Computed values

## hexagonal Fe$_{3}$Si (space group #194)
r2SCAN results
nearest neighbours (Fe–Fe): 2.49 Å
nearest neighbours (Fe–Si): 2.52 Å